First-principles data

Task: estimate the PET-MAD, on structures that it relaxed and DFT didn't result for the Pt5Mg2(130) surface (space group #72) (remark: on (130), O next to Mg, H to Pt).
Answer: MLIP activation barrier Ea for dissociation of adsorbed H2O at MLIP-optimized geometries 0.60 eV and transition-state energy ETS for dissociative adsorption of H2O (ML force field for both relaxation and energies) -0.40 eV